1. α-V3S(110)/cubic CdTe(110) junction: r2SCAN+rVV10 minimum atom–atom distance between film and substrate 2.72 angstrom, interface dipole -0.716 eV
2. pyrite-type PdAs2(100)/cubic AlP(100) junction: r2SCAN+rVV10 minimum atom–atom distance between film and substrate 2.27 angstrom, interface dipole -0.0889 eV
3. tetragonal Dy2O2Te(101)/cubic Si(111) junction: r2SCAN+rVV10 minimum atom–atom distance between film and substrate 1.72 angstrom
4. Pm-3m Cu3Au(100) on Cmce Bi2TeO6(010): r2SCAN+rVV10 minimum atom–atom distance between film and substrate 1.97 angstrom, interface dipole -1.06 eV
5. cubic LaNi2(111)/wolframite-type NiWO4(010) junction: r2SCAN+rVV10 minimum atom–atom distance between film and substrate 1.96 angstrom
6. Fm-3m ScB12(111) on Pmmn Cu3Al(100): r2SCAN+rVV10 minimum atom–atom distance between film and substrate 2.09 angstrom
7. cubic TbHg(100)/orthorhombic CsPbBr3(010) junction: r2SCAN+rVV10 minimum atom–atom distance between film and substrate 2.84 angstrom, interface dipole -1.15 eV
8. tetragonal Sn(100)/hexagonal InN(11-20) junction: r2SCAN+rVV10 minimum atom–atom distance between film and substrate 2.18 angstrom, interface dipole -0.54 eV
9. cubic ZnGa2O4(100)/cubic SrS(100) junction: r2SCAN+rVV10 minimum atom–atom distance between film and substrate 2.36 angstrom, interface dipole 1.83 eV
10. Fm-3m Ag(110) on I4/mcm RbN3(100), fit 3: r2SCAN+rVV10 minimum atom–atom distance between film and substrate 2.50 angstrom, interface dipole 1.25 eV
11. α-Al(111)/rhombohedral Bi2Te3(0001) junction: r2SCAN+rVV10 minimum atom–atom distance between film and substrate 2.86 angstrom
12. L12 TmIn3(110)/chalcopyrite AgInTe2(110) junction: r2SCAN+rVV10 minimum atom–atom distance between film and substrate 2.73 angstrom, interface dipole -0.93 eV
13. tetragonal CuAl2(110)/ilmenite-type CaSnO3(0001) junction: r2SCAN+rVV10 minimum atom–atom distance between film and substrate 1.81 angstrom, interface dipole 3.76 eV
14. P63/mmc Ti(10-10) on I-42d AgAlTe2(110): r2SCAN+rVV10 minimum atom–atom distance between film and substrate 2.50 angstrom, interface dipole -0.53 eV
15. α-Al(100)/monoclinic Ag2ZnSiO4(010) junction: r2SCAN+rVV10 minimum atom–atom distance between film and substrate 1.82 angstrom, interface dipole -0.56 eV
16. cubic Hg3S2Cl2(100)/cubic Si(100) junction: r2SCAN+rVV10 minimum atom–atom distance between film and substrate 2.09 angstrom, interface dipole 1.66 eV